Calculated properties

crystal; space group; case; functional; remark; result
β-Ga2O3; C2/m; N(O)–Si(Ga) complex; r²SCAN; -; metastable transition level above valence band (+4/+3) -0.01 eV
Ca5Si2N6; C2/m; T = 300 K; r²SCAN; -; "lattice thermal conductivity 2.0 W/(m K); isotopically pure lattice thermal conductivity 2.0 W/(m K); lattice thermal conductivity in 100 nm grains 1.9 W/(m K); lattice thermal diffusivity 0.93 mm²/s; isochoric heat capacity 2.16 MJ/(m³ K); heat capacity weighted anharmonic linewidth percent of frequency 3.5"
intermetallic Ca2RhCu2; Immm; -; r²SCAN; -; "shear modulus 27.8 GPa; Young's modulus 73.7 GPa; Poisson ratio 0.32; density 5.29 g/cm³; hydrostatic bulk modulus 67.8 GPa; universal anisotropy index 1.6"
intermetallic RuPtCuAl3; Cmmm; 1/1 superlattice; rMS-RPBEl; doubtful: it includes the strain energy of another functional's geometry; formation energy -0.73 eV/atom
TiNbGe2Si2; F222; -; r²SCAN; -; "electron-phonon coupling constant λ 0.230; electrons' mean free path at 300 K 16.88 nm"
lanthanum cobalt palladium germanide (La2CoPd3Ge4); P4mm; -; r²SCAN; -; "plasma frequency 3.81 eV; rms Fermi velocity 4.12 ×10⁵ m/s; resistivity times mean free path 14.9 ×10⁻¹⁶ Ω m²; lowest plasma frequency 2.12 eV; highest plasma frequency 4.42 eV; resistivity times mean free path along best axis 11.3 ×10⁻¹⁶ Ω m²"
intermetallic CaLa2Cu9; R-3m; -; r²SCAN; -; "permittivity at 633 nm (ε1) -12; permittivity at 633 nm (ε2) 16"
BaSrPtGa; R3m; at 2 GPa; HSE06; -; lowest optical phonon at the zone centre (negative if imaginary) 54.65 cm⁻¹